First-principles data

r²SCAN+U run on BaFe(AsO4)2 (No. 12) finished: magnetization M = 0.00 μB/atom